{"formula": "Hf4AsPTe4", "sg": "C2/m", "xc": "rVV10", "unit cell volume (Z = 2) [Å³]": 519.9}
{"formula": "LiBeCl3", "sg": "C2/m", "xc": "r2SCAN0", "unit cell volume (20 atoms) [Å³]": 416.4}